DFT results

r²SCAN+rVV10 gives amorphous Sb29Ge20Si20Te31 (remark: a learned potential made the glass) a vibrational entropy (300 K) of 4.92 k_B per atom and an E_ZPE of 28.2 meV atom⁻¹.

As measured, In (I4/mmm) has a heat capacity of 26.7 J/(mol K) (A6). r2SCAN meta-GGA predicts that bct indium (In) has an isochoric molar heat capacity at 50 K of 19.2 J/(mol K), an isochoric molar heat capacity at 100 K of 23.2 J/(mol K), an isochoric molar heat capacity at 200 K of 24.5 J/(mol K), an isochoric molar heat capacity at 298 K of 24.7 J/(mol K), an isochoric molar heat capacity at 600 K of 24.9 J/(mol K) and an isochoric molar heat capacity at 1000 K of 24.9 J/(mol K).

GGA-PBEsol predicts that AgAl3As2Se2 [#115] has a lowest ω_opt(Γ) (< 0 if imaginary) of 36.60 cm⁻¹, an α_V/3 (300 K) of 3.965 ppm/°C, a Grüneisen coefficient at a temperature of 300 K of 0.495, a heat capacity C_p at 300 K of 181.44 J/(mol K) and a third-law entropy at 298.15 K of 263.12 J/(mol K).

r2SCAN meta-GGA gives ordered Sr0.75Ca0.25Sn4 [#44] an energy above hull (E_hull) of 69 meV atom⁻¹, an E_coh of 3.27 eV atom⁻¹, a density of states at the Fermi energy of 0.52 per eV per atom, a band-structure Sommerfeld coefficient γ_band of 6.10 mJ/(mol K²), a density ρ of 6.39 g cm⁻³ and a DFT+SOC formation energy of -0.285 eV atom⁻¹.

r2SCAN meta-GGA gives Ca5LaIn6 [#65] an energy above hull (E_hull) of 6 meV atom⁻¹, an E_coh of 2.99 eV atom⁻¹, a density of states at the Fermi energy of 0.47 per eV per atom, a band-structure Sommerfeld coefficient γ_band of 13.3 mJ/(mol K²) and a density ρ of 4.94 g cm⁻³.

r²SCAN, harmonic, at constant volume predicts that layered LiTiO2 has a lattice specific heat at 298 K in the harmonic approximation (r2SCAN) of 78.4 J/(mol K).

r²SCAN+U+rVV10 predicts that Ag2PbCuBr6 [#1] has an energy above hull (E_hull) of 60 meV atom⁻¹, a density of states at the Fermi energy of 0.32 per eV per atom, a band-structure Sommerfeld coefficient γ_band of 7.6 mJ/(mol K²), a density ρ of 5.84 g cm⁻³ and a DFT+SOC formation energy of -0.537 eV atom⁻¹.

r²SCAN+rVV10 predicts that Sn3Te2Se [C2/c] has an energy above hull (E_hull) of 29 meV atom⁻¹, an E_coh of 3.34 eV atom⁻¹, a density of states at the Fermi energy of 0.006 per eV per atom, a band-structure Sommerfeld coefficient γ_band of 0.084 mJ/(mol K²), a density ρ of 6.36 g cm⁻³ and a DFT+SOC formation energy of -0.308 eV atom⁻¹.

first-order quasi-harmonic phonons in HSE06 (with r²SCAN's k-mesh correction) predicts that Y2AlTe [#63] has a HSE06-calculated bulk modulus in the Reuss approximation at T = 300 K of 62.5 GPa, an average linear CTE (300–1000 K, HSE06) of 11.4 ppm/°C, a HSE06 direction-averaged linear CTE at 300 K of 10.9 ppm/°C, a Grüneisen γ (300 K, HSE06) of 1.43, a constant-pressure heat capacity C_p at 300 K (HSE06) of 97.6 J/(mol K) and an isochoric temperature derivative of pressure at 300 K from the HSE06 hybrid functional of 2.10 MPa/K.

r2SCAN meta-GGA predicts that La2Au12Al7 [#174] has an energy above hull (E_hull) of 15 meV atom⁻¹, an E_coh of 4.10 eV atom⁻¹, a density of states at the Fermi energy of 0.38 per eV per atom, a band-structure Sommerfeld coefficient γ_band of 18.9 mJ/(mol K²), a density ρ of 11.97 g cm⁻³ and a DFT+SOC formation energy of -0.595 eV atom⁻¹.

PBEsol+DMFT gives LuScMn4C4 [#22] an electronic specific heat coefficient of 28.64 mJ/(mol K²).

r2SCAN meta-GGA predicts that BaMo2(PO4)3 [#167] has an energy above hull (E_hull) of 11 meV atom⁻¹, an E_coh of 5.63 eV atom⁻¹, a density of states at the Fermi energy of 0.31 per eV per atom, a band-structure Sommerfeld coefficient γ_band of 13.3 mJ/(mol K²) and a density ρ of 3.99 g cm⁻³.